{"formula": "ordered In₂Se₀.₅S₂.₅", "sg": "Pmmn", "xc": "HSE06 + SOC", "intrinsic electrical conductivity divided by the relaxation time at 900 K [×10¹⁸ per Ω m s]": 0.0029}
{"formula": "tungsten germanide WGe₂", "sg": "I4/mmm", "xc": "HSE06 + SOC", "intrinsic electrical conductivity divided by the relaxation time at room temperature [×10¹⁸ per Ω m s]": 140, "intrinsic electrical conductivity divided by the relaxation time at 600 K [×10¹⁸ per Ω m s]": 150, "intrinsic electrical conductivity divided by the relaxation time at 900 K [×10¹⁸ per Ω m s]": 160}
{"formula": "CsLaCdTe3", "sg": "Cmcm", "xc": "r2SCAN + SOC", "intrinsic electrical conductivity divided by the relaxation time at 900 K [×10¹⁸ per Ω m s]": 3.8e-05}
{"formula": "Rb₂SiAs₂", "sg": "Ibam", "xc": "HSE06 + SOC", "intrinsic electrical conductivity in the a direction divided by the relaxation time at 900 K [×10¹⁸ per Ω m s]": 0.00010, "σb/τ (undoped, 900 K) [×10¹⁸ per Ω m s]": 6.2e-05, "intrinsic electrical conductivity in the c direction divided by the relaxation time at 900 K [×10¹⁸ per Ω m s]": 0.00046}
{"formula": "TiTeSe₄", "sg": "Imma", "xc": "r2SCAN + SOC", "remark": "The undoped crystal's own electrons and holes change the coefficient by 10 μV/K or more up to 10¹⁸ per cm³ at 300 K, up to 10¹⁹ at 600 K and up to 10²⁰ at 900 K, and the second set's often at heavier doping and lower temperature too. Those values hang on the gap, and on giving electrons and holes the same relaxation time. r2SCAN usually makes a gap too narrow. HSE06 gives these bands a gap of 0.45 eV", "intrinsic electrical conductivity in the a direction divided by the relaxation time at room temperature [×10¹⁸ per Ω m s]": 0.076, "intrinsic electrical conductivity in the a direction divided by the relaxation time at 600 K [×10¹⁸ per Ω m s]": 0.97, "intrinsic electrical conductivity in the a direction divided by the relaxation time at 900 K [×10¹⁸ per Ω m s]": 3.0, "σb/τ (undoped, 300 K) [×10¹⁸ per Ω m s]": 0.038, "σb/τ (undoped, 600 K) [×10¹⁸ per Ω m s]": 0.47, "σb/τ (undoped, 900 K) [×10¹⁸ per Ω m s]": 1.6}
{"formula": "Zr2Pd2InBi", "sg": "I-42d", "xc": "r2SCAN + SOC", "remark": "The undoped crystal's own electrons and holes change the coefficient by 10 μV/K or more up to 10¹⁹ per cm³ at 600 K and up to 10²⁰ at 900 K, and the second set's often at heavier doping and lower temperature too. Those values, of which some even have their sign reversed, hang on the gap, and on giving electrons and holes the same relaxation time. HSE06 gives these bands a gap of 0.56 eV", "intrinsic electrical conductivity divided by the relaxation time at room temperature [×10¹⁸ per Ω m s]": 0.00038, "intrinsic electrical conductivity divided by the relaxation time at 600 K [×10¹⁸ per Ω m s]": 0.11, "intrinsic electrical conductivity divided by the relaxation time at 900 K [×10¹⁸ per Ω m s]": 0.96}
{"formula": "potassium palladium arsenide K₂PdAs₂", "sg": "Cmcm", "xc": "r2SCAN + SOC", "remark": "The undoped crystal's own electrons and holes change the coefficient by 10 μV/K or more up to 10¹⁸ per cm³ at 600 K and up to 10¹⁹ at 900 K, and the second set's often at heavier doping and lower temperature too. Those values hang on the gap, and on giving electrons and holes the same relaxation time. r2SCAN usually makes a gap too narrow. HSE06 gives these bands a gap of 1.53 eV", "intrinsic electrical conductivity in the a direction divided by the relaxation time at 600 K [×10¹⁸ per Ω m s]": 0.0090, "intrinsic electrical conductivity in the a direction divided by the relaxation time at 900 K [×10¹⁸ per Ω m s]": 0.20, "σb/τ (undoped, 600 K) [×10¹⁸ per Ω m s]": 0.00067, "σb/τ (undoped, 900 K) [×10¹⁸ per Ω m s]": 0.017, "intrinsic electrical conductivity in the c direction divided by the relaxation time at 600 K [×10¹⁸ per Ω m s]": 0.014, "intrinsic electrical conductivity in the c direction divided by the relaxation time at 900 K [×10¹⁸ per Ω m s]": 0.33}